Computed values

1. Ga$_4$Ag$_2$YCa in No. 38: DFT (r2SCAN) DOS at E$_F$ 0.27 per eV per atom
2. SnPtPdSr in No. 160: DFT (r2SCAN) average Bader charge of Sr 1.44 e, average Bader charge of Pd -0.67 e, average Bader charge of Pt -1.17 e, average Bader charge of Sn 0.39 e
3. AuPdRb$_2$O$_4$ in No. 38: r²SCAN shifted to the HSE06 gap refractive index n (λ → ∞) 2.61, high-frequency relative permittivity 6.84, long-wavelength birefringence 2.090, birefringence at a wavelength of 589 nm 2.152, direct absorption edge (α = 1 μm⁻¹) 1.35 eV
4. C$_{12}$H$_{10}$Br$_2$ in No. 15: r²SCAN+rVV10 stiffness matrix element C$_{46}$ -2.5 GPa
5. Ru$_2$La$_4$Ca in No. 11: DFT (r2SCAN) distance between the nearest lanthanum and ruthenium atoms 2.46 angstrom, distance between the nearest calcium and ruthenium atoms 3.10 angstrom
6. AgMg$_3$Ba$_4$ in No. 123: DFT (r2SCAN) ρλ product along the least favorable axis 21.1 ×10⁻¹⁶ Ω m²
7. ordered Al$_{0.625}$Ga$_{0.375}$P$_{0.25}$Sb$_{0.75}$ in No. 6: PET-OMat-S (machine-learned potential) bulk elastic modulus 52 GPa
8. CaZnOS in P63mc, (10-10) surface, ending in half a plane of Zn2O2 over CaS, from the bulk band edges: hybrid DFT (HSE06) conduction band minimum below the vacuum level 1.91 eV